Formula; Space group; Case; Functional; Remark; Result
Rh2O3(II)-type Al₂O₃; -; N_O defect, site 8d at 0.15 0.39 0.4, in the growth that favours it most; r2SCAN with HSE06 band edges; -; "formation energy with Fermi level at valence band top (charge +3) -0.38 eV; formation energy with Fermi level at valence band top (charge +1) 1.55 eV; formation energy with Fermi level at valence band top (charge 0) 3.21 eV; formation energy with Fermi level at valence band top (charge -1) 6.17 eV"
rhombohedral Mg₂Cd₃S₃Te₂; R3m, rhombohedral; +0.8% uniaxial strain along [11-20]; DFT (r2SCAN); -; calculated band gap 0.6 eV
hexagonal Mn3Sn; P63/mmc; -; DFT (LDA); -; net moment 1.0 μB/atom
hexagonal AgBiO₂; P6₃/mmc, hexagonal; -; r2SCAN shifted to the HSE06 gap; -; "calculated onset above band gap 1.45 eV; onset of direct absorption at 10 per μm 3.20 eV; direct absorption at 589 nm 0.00 per μm; efficiency of an ideal solar cell 0.5 μm thick by direct absorption 1.8 %"
rhombohedral InGa₃AlAs₅; R3m, rhombohedral; -; hybrid DFT (HSE06); -; "lattice constant a 4.077 Å; lattice constant c 50.07 Å; density 5.015 g/cm³; mean distance to the nearest neighbour 2.474 Å"
orthorhombic W₄Fe₂Ge; Cmmm, orthorhombic; -; DFT (r2SCAN); -; "largest atomic moment 2.26 μB; magnetisation 0.00 T; size of the spin polarisation at Fermi level 0.00 %; lead of parallel spins over the best other order -23 meV per magnetic atom"
triclinic Cs₂NaIF₆; P1̄, triclinic; -; hybrid DFT (HSE06); -; "calculated least direct gap 5.01 eV; calculated band gap with spin-orbit coupling 4.84 eV; calculated least direct gap with spin-orbit coupling 4.94 eV"
tetragonal MgHg₇Te₈; P4̄m2, tetragonal; -; r2SCAN+rVV10; -; "shear modulus 13 GPa; Young's modulus 36 GPa"
monoclinic Ba₂₀Ru₁₁IrO₄₈; Pm, monoclinic; -; DFT (r2SCAN); -; magnetisation 0.009 T
hexagonal Pr(0001) on top of monoclinic Ba₂ZnO₃(001); -; -; r2SCAN+rVV10; -; "shortest distance across 2.38 Å; interface dipole 2.38 eV"
orthorhombic PbBrCl; Cmmm, orthorhombic; -; DFT (r2SCAN); -; "density 4.963 g/cm³; mean distance to the nearest neighbour 2.939 Å; lattice constant a 9.483 Å; lattice constant b 10.13 Å; lattice constant c 4.494 Å; mean distance from the Pb site to its 6 nearest neighbours 2.968 Å"
Cu3VSe4; P-43m; interstitial H, in the growth that favours it most; r2SCAN with HSE06 band edges; -; "formation energy with Fermi level at valence band top (charge +1) 1.24 eV; formation energy with Fermi level at valence band top (charge 0) 2.00 eV; formation energy with Fermi level at valence band top (charge -1) 3.31 eV"
amorphous Si82Sc18 oxide; -; -; DFT (r2SCAN); a learned potential made the glass; formation energy -3.022 eV/atom
rhombohedral Zn₃Ge₅Re₄O₆N₁₀ (101̄4); R3m, rhombohedral; -; DFT (r2SCAN); may be polar; surface energy 1.5 J/m2
tetragonal KSn; I4₁/acd, tetragonal; recoil-free γ-ray resonance absorption by tin-119; DFT (r2SCAN); -; "isomer shift against CaSnO3 or SnO2 (Sn) 2.31 mm/s; quadrupole splitting (Sn) 0.49 mm/s; field gradient Vzz (Sn) -5.48 ×10²¹ V/m²; field gradient's asymmetry (Sn) 0.72"
monoclinic CaPdSi; P2₁/c, monoclinic; Zn in dilute solid solution; DFT (r2SCAN); "it replaces Si; with a chemical potential of -0.62 eV for the replaced atom"; heat of solution from its element -0.08 eV